DFT results

Within r²SCAN, cobalt manganese silicide (Co2MnSi) (P4/mmm) is found to have an energy above hull of 77 meV/atom, a cohesive energy of 4.75 eV/atom, a states at Fermi level of 0.31 per eV per atom, an unenhanced Sommerfeld coefficient of 2.88 mJ/(mol K²) and a density of 7.61 g/cm³. Within r²SCAN, PaTcH5 (Immm) is found to have an energy above hull of 3 meV/atom, a cohesive energy of 3.77 eV/atom, a states at Fermi level of 0.19 per eV per atom, an unenhanced Sommerfeld coefficient of 3.15 mJ/(mol K²), a density of 9.43 g/cm³ and a formation energy with spin-orbit coupling of -0.298 eV/atom. Within r²SCAN, intermetallic Zn2Ga2Sn (I4/mmm) is found to have an energy above hull of 113 meV/atom, a cohesive energy of 2.26 eV/atom, a states at Fermi level of 0.31 per eV per atom, an unenhanced Sommerfeld coefficient of 3.65 mJ/(mol K²), a density of 6.84 g/cm³ and a formation energy with spin-orbit coupling of 0.115 eV/atom. intermetallic NbPd5 (Cmmm) was studied in r²SCAN, where its energy above hull equals 0.0 meV/atom, its cohesive energy equals 4.85 eV/atom, its states at Fermi level equals 0.56 per eV per atom, its unenhanced Sommerfeld coefficient equals 7.86 mJ/(mol K²) and its density equals 11.38 g/cm³. Within r²SCAN, rubidium magnesium zinc fluoride (RbMgZnF6) (Imma) is found to have an energy above hull of 29 meV/atom, a cohesive energy of 3.85 eV/atom, a states at Fermi level of 0.34 per eV per atom, an unenhanced Sommerfeld coefficient of 7.11 mJ/(mol K²) and a density of 3.63 g/cm³. Within r²SCAN, intermetallic W2Ni3Ir4 (C2/m) is found to have an energy above hull of 71 meV/atom, a cohesive energy of 6.68 eV/atom, a states at Fermi level of 0.92 per eV per atom, an unenhanced Sommerfeld coefficient of 19.53 mJ/(mol K²), a density of 18.14 g/cm³ and a formation energy with spin-orbit coupling of -0.197 eV/atom. Within r²SCAN, intermetallic La2MgAl (Imm2) is found to have an energy above hull of 66 meV/atom, a cohesive energy of 3.52 eV/atom, a states at Fermi level of 0.92 per eV per atom, an unenhanced Sommerfeld coefficient of 8.68 mJ/(mol K²) and a density of 4.76 g/cm³. Within r²SCAN, yttrium platinum indium silicide (Y2Pt4InSi3) (P-4m2) is found to have an energy above hull of 66 meV/atom, a cohesive energy of 5.80 eV/atom, a states at Fermi level of 0.49 per eV per atom, an unenhanced Sommerfeld coefficient of 11.4 mJ/(mol K²), a density of 10.57 g/cm³ and a formation energy with spin-orbit coupling of -1.049 eV/atom. copper nickel fluoride (CuNiF2) (R-3m) was studied in r²SCAN+U+rVV10, where its energy above hull equals 529 meV/atom, its states at Fermi level equals 0.09 per eV per atom, its unenhanced Sommerfeld coefficient equals 0.80 mJ/(mol K²) and its density equals 4.80 g/cm³. Within r²SCAN, barium bismuth palladium oxide (Ba3BiPd2O9) (C2/c) is found to have an energy above hull of 27 meV/atom, a cohesive energy of 4.56 eV/atom, a states at Fermi level of 0.28 per eV per atom, an unenhanced Sommerfeld coefficient of 10.1 mJ/(mol K²), a density of 7.36 g/cm³ and a formation energy with spin-orbit coupling of -1.717 eV/atom. Ta4Ir2N (Fd-3m) was studied in r²SCAN, where its energy above hull equals 35 meV/atom, its cohesive energy equals 8.05 eV/atom, its states at Fermi level equals 0.83 per eV per atom, its unenhanced Sommerfeld coefficient equals 13.65 mJ/(mol K²), its density equals 17.74 g/cm³ and its formation energy with spin-orbit coupling equals -0.808 eV/atom. Within r²SCAN, silver cobalt selenide (AgCoSe2) (P21/m) is found to have an energy above hull of 14 meV/atom, a cohesive energy of 3.41 eV/atom, a states at Fermi level of 0.04 per eV per atom, an unenhanced Sommerfeld coefficient of 0.36 mJ/(mol K²) and a density of 6.71 g/cm³.